Simulation summary

Ge6O (space group P-31m, trigonal) / PBEsol / volume of the unit cell: 118.8 Å³ / number of formula units Z: 1 / volume per atom: 16.97 Å³
barium titanium germanide BaTiGe (space group P4/nmm, tetragonal) / MACE-MPA-0 (machine-learned potential) / unit cell volume (6 atoms): 196.2 Å³
Ru3Ir intermetallic (space group Pmm2, orthorhombic) / PET-OMat-S (machine-learned potential) / volume of the unit cell: 55.73 Å³ / number of atoms in the cell: 4
NbC (space group Cmcm) / PET-OMat-S (machine-learned potential) / conventional cell volume (Z = 4): 100.4 Å³